Formula	Space group	Case	Theory	Result
Sc2In2N	R-3m, #166	-	r2SCAN	electrical resistivity of a square nanowire 8 nm wide at 300 K (r2SCAN, with any SOC correction) 24.1 micro-ohm cm; electron Drude lifetime τD at T = 300 K from r2SCAN, with spin–orbit correction if any 8.8 fs; electrical resistivity due to phonon scattering at 77 K in the Ziman approximation, using r2SCAN with any correction for spin-orbit interaction 3.54 micro-ohm cm; bare plasma frequency from the r2SCAN functional, after any correction for spin-orbit effects 5.04 eV; temperature coefficient of the phonon-limited resistivity at 300 K 0.377 % per K; ratio of worst-direction to best-direction resistivity in r2SCAN, after any SOC correction 5.35
LaPd	Cmcm	-	r2SCAN	electrical resistivity of a square nanowire 8 nm wide at 300 K (r2SCAN, with any SOC correction) 26.5 micro-ohm cm; electron Drude lifetime τD at T = 300 K from r2SCAN, with spin–orbit correction if any 9.2 fs; electrical resistivity due to phonon scattering at 77 K in the Ziman approximation, using r2SCAN with any correction for spin-orbit interaction 5.05 micro-ohm cm; bare plasma frequency from the r2SCAN functional, after any correction for spin-orbit effects 4.84 eV; (1/ρ)(dρ/dT) of the phonon-limited resistivity at 300 K in r2SCAN with any SOC correction 0.340 % per K; ratio of the largest to the smallest principal resistivity 1.76
In4ON3	I-42m, #121	spin-orbit: if heavy	r2SCAN	electrical resistivity of a square nanowire 8 nm wide at 300 K (r2SCAN, with any SOC correction) 51.6 micro-ohm cm
L12 Cu3Al	Pm-3m	-	r2SCAN	electrical resistivity of a square nanowire 8 nm wide at 300 K (r2SCAN, with any SOC correction) 12.7 micro-ohm cm; electron momentum relaxation time at 300 K (Drude model) 15.0 fs; electrical resistivity due to phonon scattering at 77 K in the Ziman approximation, using r2SCAN with any correction for spin-orbit interaction 0.61 micro-ohm cm; intraband plasma energy at the r2SCAN level 9.05 eV; (1/ρ)(dρ/dT) of the phonon-limited resistivity at 300 K in r2SCAN with any SOC correction 0.366 % per K; ratio of worst-direction to best-direction resistivity in r2SCAN, after any SOC correction 1.00